We ran r2SCAN + spin-orbit coupling on electrons as charge carriers in Ga2TeS4 (space group I4/m, No. 87) and found that its Seebeck coefficient at 300 K (doping 1e+18 per cm³) is -579 μV/K, its Seebeck coefficient at 300 K (doping 1e+19 per cm³) is -383 μV/K, its Seebeck coefficient at 300 K (doping 1e+20 per cm³) is -201 μV/K and its Seebeck coefficient at 300 K (doping 1e+21 per cm³) is -73 μV/K.